r2SCAN predicts that Na2CoAgH6 [P-3m1] has an in-plane electron effective mass m*ab of 0.68 m_0 and an electron mass parallel to the c-axis of 0.50 m_0. r²SCAN+rVV10 predicts that a-B61N39 (2.630 g/cm3) (remark: a learned potential made the glass) has a Young's modulus of elasticity of 351.196 GPa, a CN_avg of 3.765, a mean bond length ⟨d⟩ of 1.575 Å, a formation energy per atom of -0.644 eV per atom and a mean normal stress (positive in compression) of 2.295 GPa. HSE06 gives C16H16O5 [P21] a computed smallest direct band-gap energy Eg,dir of 4.11 eV and a computed band gap including spin-orbit coupling of 4.08 eV. r²SCAN+rVV10 gives an I41/a SrMoO4(112)/Pnma Ca2Si(001) stack an interface separation energy of 1.13 J/m^2, a shortest film–substrate distance of 2.24 Å and a dipole potential step across the interface of 0.565 eV. PBEsol gives Mg3ZnSi2O8 [R-3m] a computed largest eigenvalue gap in the neighborhood of the Fermi level of 3.655 eV and a computed energy gap between occupied and unoccupied states of 3.655 eV. r2SCAN predicts that SrAg2MnS4 [I-42m, #121] has an Ag-4d N(EF) per eV per Ag atom of 0.17, a Sr-4d N(EF) per eV per Sr atom of 0.061, a Mn-3d N(EF) per eV per Mn atom of 0.59 and a S-3p N(EF) per eV per S atom of 0.44. r2SCAN gives SrIrO3 [C2/c, #15] a free-carrier plasma frequency of 2.22 eV, a Fermi-surface rms average of vF of 2.48 ×10⁵ m/s, a λ × ρ0 of 26.7 ×10⁻¹⁶ Ω m², a lowest free-carrier plasma energy of 2.07 eV, a ħω_p (max) of 2.32 eV and a resistivity–mean free path product along the best axis of 24.5 ×10⁻¹⁶ Ω m². r2SCAN gives Y3Ga11 [Immm, #71] an unscreened free-carrier plasma energy ħω_p of 4.65 eV, a smallest principal Drude plasma energy ħω_p of 4.45 eV, a lowest volume plasmon energy Ep of 14.12 eV, a plasmonic quality factor −ε1/ε2 at 633 nm of 0.37, an αs (opaque sample) of 29 % and a visible light transmittance of a 10 nm film of 14 %. r2SCAN predicts that ZrRhAu2 [I-4m2] has a number of electrons in occupied 4d states per Zr atom of 3.0, a mean energy of the filled zirconium 4d states measured from the Fermi level of -3.10 eV, a number of electrons in occupied 4d states per Rh atom of 8.5, a mean energy of the filled rhodium 4d states measured from the Fermi level of -2.17 eV, a number of electrons in occupied 5d states per Au atom of 9.6 and a mean energy of the filled gold 5d states measured from the Fermi level of -5.26 eV. r²SCAN+U predicts that BiCu3Ni4O12 [Im-3, #204] has a 450 nm reflectance of 27 %, a 550 nm reflectance of 28 %, a 633 nm reflectance of 32 % and a 650 nm reflectance of 32 %. r²SCAN+U gives V(SeO3)2 [P21/c, #14] an elastic modulus c46 of 9.5 GPa. mTASK gives FeCo2Ni5 [Cmmm] a D(E) averaged from about 0.4 eV below to about 0.4 eV above EF of 0.865 states/eV per atom, a spin polarisation in the vicinity of the Fermi level of -71.83 % and a highest spin moment of any atom of 3.158 μ_B. PBEsol gives In2GaSbAs2 [I-4m2, #119] an elastic constant C44 of 32.46 GPa, a ν (Hill average) of 0.292, a calculated Vickers hardness (empirical relation) of 3.894 GPa, a longitudinal wave speed cL in a polycrystal of 3.963 km/s, a S-wave velocity of the polycrystalline material of 2.148 km/s and a Debye temperature derived from elastic moduli of 234.2 K. r²SCAN+rVV10 gives RbInI3 [P-1] an electron mass 19° off the [011] direction of 0.55 m_0, an electron mass 13° off the [01−1] direction of 0.88 m_0 and a conduction-band effective mass 2° off the bc-plane normal of 17 m_0. r2SCAN gives Tl2TiGe3O9 [P63/m] a ΔE(VB1–VB2) of 0.01 eV. r²SCAN with HSE06 band edges gives a C substitutional on As in ZnSnAsP [I212121, #24] (growth conditions most conducive to defect formation) a formation energy at the VBM for charge state 0 of 2.89 eV and a formation energy at the VBM for charge state -1 of 2.91 eV.